Calculated properties

Compound & Space group & Theory & Remark & Result \\
\hline
SrCaPBr & P4/mmm & SevenNet-l3i5 (machine-learned potential) & - & unit-cell volume 114.7 Å³; number of formula units Z 1; volume per atom 28.68 Å³ \\
Li9NS3 & #221 & HSE06+D3 & - & unit cell volume (Z = 1) 150.2 Å³ \\
Ga2In4NPSb4 & #25 & PET-OMat-S (machine-learned potential) & - & unit-cell volume 341.1 Å³; number of formula units Z 1; volume per atom 28.43 Å³ \\
CrLi2O2 & #164 & MACE-MPA-0 (machine-learned potential) & not the ground state & unit-cell volume 64.97 Å³; number of atoms in the cell 5 \\
Al2Si2S3O3 & #1 & r2SCAN+D4 & - & unit-cell volume (Z = 1) 142.4 Å³ \\
NiPdCo & #156 & PET-OMat-S (machine-learned potential) & - & volume of the conventional unit cell (3 atoms) 37.59 Å³ \\
rhombohedral elemental phosphorus & - & vdW-DF3-opt2 & - & unit cell volume (hexagonal axes) 96.12 Å³; number of atoms in the cell 6; volume per atom 16.02 Å³ \\
Cu3Pd5 & #123 & EAM (force field) & - & conventional cell volume 110.4 Å³; number of atoms in the cell 8 \\
Ga4Pd2Zr3 & #12 & r2SCAN & - & unit cell volume (Z = 2) 312.7 Å³ \\
Nb2BiGe2Sb & #99 & PBEsol & - & cell volume (Z = 1) 115.4 Å³ \\
beta-magnesium silver antimonide & #129 & HSE06 & - & cell volume (6 atoms) 133.6 Å³; volume per atom 22.26 Å³ \\
V7Cr & I4/mmm & LDA & - & cell volume (Z = 2) 197.1 Å³; volume per atom 12.32 Å³ \\